Ac2FeAlO6 [Fm-3m]
functional: r2SCAN+U
cell volume (Z = 4): 482.8 Å³